DFT results

MnNaF4 [C2/m, no. 12], start: HSE06 / DFT (HSE06) / band gap of the HSE06 run from which G0W0 starts: 4.10 eV